Simulation summary

| crystal | symmetry | functional | computed band gap [eV] |
|---|---|---|---|
| orthorhombic Zr2Rh2Ga | Immm, orthorhombic | r2SCAN | 0.0 |